First-principles data

crystal & symmetry & case & functional & remark & result & experiment \\
\hline
titanium tin carbide MAX phase & - & - & r²SCAN & - & zz component of the C electric-field-gradient tensor in its principal axis system 0.14 ×10²¹ V/m²; η of the EFG at C 0.00 & - \\
monoclinic PbTiO3 (lead(II) titanate) & #11 & - & r²SCAN & - & a 6.208 Å; b-axis length 3.846 Å; c-axis length 6.684 Å; crystallographic density Dx 6.569 g cm⁻³; avg. NN distance rNN 1.920 Å; conventional unit-cell parameter β 106.2 deg & PbTiO3 (P4mm): density 7.96 g/cm³ \\
tetragonal CoPt3 & #129 & - & PET-OMat-S (machine-learned potential) & without LO-TO splitting & highest optical phonon frequency at Γ 227 cm⁻¹ & - \\
tetragonal NaZn2GaO4 & #121 & -1% biaxial strain parallel to (110) & CHGNet 0.3.0 (machine-learned potential) & - & atomic volume 13 Å³/atom & - \\
trigonal Zn2TeSe & #156 & - & r²SCAN+rVV10 & - & n-type DOS effective mass 0.14 m₀; CB effective density of states at 300 K 1.3e+18 cm^-3; spacing of the two lowest CBs 1.67 eV; hole effective mass 0.66 m₀; effective hole mass for density of states calculations 1.2 m₀; valence band effective density of states Nv at 300 K 3.4e+19 cm^-3 & - \\
MgGa2SiAs4 & I-42m & V on Mg's site, in the growth that favours it most & r²SCAN with HSE06 band edges & further charges may be stable & ΔHf (EF = E_VBM + Eg/2) 1.21 eV & - \\
Nb (110)–monolayer WSSe (Se side down) interface & - & - & r²SCAN+rVV10 with HSE06 band edges & this method failed a lab check: a barrier's change between two contacts, against spectra & n-SBH 0.877 eV; p-SBH 1.05 eV & - \\
vertical LaOI/Bi2Se3 heterostructure of monolayers & - & - & r²SCAN+rVV10 & - & interlayer binding energy per unit area 11.2 meV/Å^2; van der Waals gap 3.60 Å; interfacial dipole -0.0920 eV & - \\
rhombohedral NaBS2 (sodium metathioborate) & #167 & - & r²SCAN & - & convex hull distance ΔE_hull 3 meV/atom; E_coh per atom 4.20 eV/atom; crystallographic density Dx 1.99 g cm⁻³ & - \\
tetragonal Fe5Pt4 & #139 & - & r²SCAN & - & spectral reflectance R(λ) at 450 nm 62 %; spectral reflectance R(λ) at 550 nm 61 %; spectral reflectance R(λ) at 633 nm 61 %; spectral reflectance R(λ) at 650 nm 60 % & - \\
tetragonal TlLa4Se3 & #139 & - & Eliashberg theory (on r²SCAN's linear response, with PBEsol's spin-orbit correction) & - & γ (r2SCAN, with SOC correction if any) 9.87 mJ/(mol K²); r2SCAN superconducting critical temperature from the anisotropic Eliashberg equations with any spin–orbit coupling (SOC) correction applied 0.0 K; r2SCAN electron-phonon coupling constant λ including any spin-orbit correction 0.25; superconducting critical temperature Tc (isotropic Migdal–Eliashberg, r2SCAN, with any spin–orbit coupling correction) 0.0 K; electron–phonon coupling constant times mean square phonon energy 46.9 meV²; logarithmic moment ω_log of the Eliashberg spectral function at the r2SCAN level, after any spin-orbit correction 12.4 meV & - \\
tetragonal Y3ScAg2 & #123 & - & r²SCAN & With all its spins parallel, the crystal lies 25 meV per spin above this order in r2SCAN, which is far more than in the model. So its spins don't follow the model, and none of these values can be relied on & mean local plus induced spin moment per Sc atom 1.73 Bohr magnetons & - \\
orthorhombic BaDy2NiO5 & #71 & - & r²SCAN+U & - & μ_net without 4f moments 0.00 μB per formula unit & - \\
tetragonal ScTiGa2 & #123 & - & r²SCAN & - & highest spin moment in any atom-centred sphere 1.23 Bohr magnetons & - \\
Hf3ZrPt4 & Pm & - & r²SCAN & - & optical dielectric constant (real part, 633 nm) 6.4; ε2 at 633 nm 19 & - \\
tetragonal RhSnSbO6 & #102 & - & r²SCAN shifted to the HSE06 gap & - & zero-frequency electronic refractive index 2.16; optical permittivity ε_opt 4.67; refractive index at a wavelength of 589 nm 2.23; birefringence Δn at long wavelengths 0.183; Δn at 589 nm 0.205; Abbe number 22 & - \\
monoclinic Al2O3 (aluminum(III) oxide) & #12 & p-type transport & r²SCAN+SOC & - & Seebeck coefficient α for a doping density of 1e+18/cm³ at 600 K 777 μV/K; Seebeck coefficient α for a doping density of 1e+19/cm³ at 600 K 578 μV/K; Seebeck coefficient α for a doping density of 1e+20/cm³ at 600 K 380 μV/K; Seebeck coefficient α for a doping density of 1e+21/cm³ at 600 K 176 μV/K & - \\
triclinic BaGa2SiS6 & #1 & - & r²SCAN & - & phonon free energy Fph(50 K) 43 meV/atom; phonon free energy Fph(100 K) 39 meV/atom; phonon free energy Fph(200 K) 23 meV/atom; phonon free energy Fph(600 K) -124 meV/atom; phonon free energy Fph(1000 K) -342 meV/atom & - \\
triclinic Hf9Ta7N24 & #2 & (11-3) slab & r²SCAN & - & surface energy per unit area 1.3 J/m^2 & - \\
orthorhombic TaMn12 & #42 & - & r²SCAN & - & DOS at the Fermi level (SOC included) 0.63 per eV per atom; cohesive energy per atom with spin-orbit coupling (SOC) 3.44 eV/atom & - \\
tetragonal Mg5SeS4 & #139 & p-type transport & r²SCAN+SOC & - & peak thermoelectric power factor per relaxation time at 300 K 10 ×10¹⁰ W/(m K² s); peak thermoelectric power factor per relaxation time at 600 K 32 ×10¹⁰ W/(m K² s); peak thermoelectric power factor per relaxation time at 900 K 55 ×10¹⁰ W/(m K² s) & - \\
SrAl4O7 & C2/c & - & r²SCAN & - & gravimetric heat capacity (T = 300 K) 0.657 J/g·K & - \\
orthorhombic AgZn4 & #71 & - & r²SCAN & - & Fermi-level density of states 0.24 per eV per atom & - \\
tetragonal MgCo10Zn4Si5 & #123 & - & r²SCAN & - & formation energy -0.3 eV/atom & - \\